DFT results

r²SCAN predicts that La2CeAs3 in P-3m1 has a cell volume V (Z = 1) of 175.4 Å³.

HISS predicts that SmAg2In in I4/mmm has a conventional cell volume of 175.9 Å³, a number of atoms in the cell of 8 and a volume per atom of 21.98 Å³.

r²SCAN predicts that TiSn2O4 in P42/mbc has a volume of the conventional unit cell (28 atoms) of 432.0 Å³ and a volume per atom of 15.43 Å³.

r²SCAN gives α-GaCuO2 a cell volume V (hexagonal axes, 12 atoms) of 130.6 Å³ and a volume per atom of 10.89 Å³.

r²SCAN predicts that BaIr2S4 in P21/m has a cell volume V (Z = 2) of 315.4 Å³.

LAK predicts that Ba2TiMnSe6 in P-3m1 has a unit cell volume (Z = 1) of 273.3 Å³.

r²SCAN gives La2Rh3CuGe4 in P-4m2 a unit cell volume of 185.9 Å³ and a number of atoms in the cell of 10.

LDA predicts that B3 titanium carbide has a volume of the conventional unit cell of 100.9 Å³, a number of formula units Z of 4 and a volume per atom of 12.62 Å³.

MACE-MPA-0 (machine-learned potential) gives Ni7Sn in Fm-3m a volume of the conventional unit cell of 381.4 Å³ and a number of atoms in the cell of 32.

HSE predicts that Cs2LaTh5O11N in Pm has a unit cell volume of 347.0 Å³ and a number of formula units Z of 1.

LDA predicts that MgGeAsP in I212121 has a unit cell volume (Z = 4) of 362.0 Å³ and a volume per atom of 22.62 Å³.

r²SCAN predicts that Cr3Fe2Pt in P3m1 (remark: doubtful) has a unit cell volume (Z = 1) of 81.12 Å³.

rev-vdW-DF2 gives Ge2SiC in P3m1 a volume of the conventional unit cell of 66.13 Å³, a number of formula units Z of 1 and a volume per atom of 16.53 Å³.

r²SCAN gives CsCuF4 in I4/mcm a cell volume of 471.8 Å³, a number of atoms in the cell of 24 and a volume per atom of 19.66 Å³.

PET-MAD-S 1.6+D3(BJ) (machine-learned potential) predicts that Zn8Te3Se5 in Cm has a unit-cell volume of 779.3 Å³ and a number of formula units Z of 2.

r²SCAN predicts that BaMgAu2Ga2 in P-3m1 has a unit cell volume of 137.4 Å³ and a number of atoms in the cell of 6.